Calculated properties

crystal, symmetry, case, functional, surface electron affinity (EA) [eV]
chalcopyrite copper gallium ditelluride(001) slab, I-42d, "top layer half a layer of Te, then CuGa, from the bulk band edges", r2SCAN+rVV10, 3.68
CaMn2Bi2(001) slab, P21/m, "top layer Bi, then Mn, from the bulk band edges", DFT-HSE06, 4.17
RbCuCl3, C2/c, "(001) surface, ending in Cl over Cu, from the bulk band edges", DFT-HSE06, 5.61
In3Ga2P4Sb, R3m, "(11-20) surface, 4.1 Å film", DFT-PBEsol, 3.78
half-Heusler TiRhSb(110) slab, -, "top layer TiRhSb, then TiRhSb, from the bulk band edges", DFT-HSE06, 3.14
NH4Ga(NH3)F4(110) slab, C2/m, "top layer H, then H and NH2, from the bulk band edges", r2SCAN+rVV10, 1.24
UTe4Br5(011) slab, P-1, "top layer Br, then U, from the bulk band edges", r2SCAN+rVV10, 5.20
CoTeI, C2/m, "sheet, 2 layers", rVV10, 4.53
Ga2AlAs3, C2, "(100) surface, 12.0 Å film", DFT (LDA), 4.36
grossite monocalcium dialuminate(20-1) slab, -, "top layer Al, then 2 O, from the bulk band edges", DFT-r2SCAN, 1.99
K2LiAlP2, Ibam, "(011) surface, ending in P over K, from the bulk band edges", DFT-r2SCAN, 1.60
RbPbIO6(10-12) slab, P6322, "top layer O, then O and 2 O, from the bulk band edges", DFT-r2SCAN, 5.56
Cd4Te3Se(100) slab, P-43m, "top layer half a layer of Cd, then 2 Te, from the bulk band edges", DFT-HSE06, 4.13
Ag7PS6(111) slab, P213, "top layer S (out of Ag3S), then 3 Ag and Ag, from the bulk band edges", DFT-HSE06, 4.00
YScN2(10-17) slab, R-3m, "top layer half a layer of Y, then N, from the bulk band edges", DFT-r2SCAN, 2.31
Sr3PdIrO6(110) slab, C2/c, "top layer O, then Sr, from the bulk band edges", DFT-HSE06, 2.50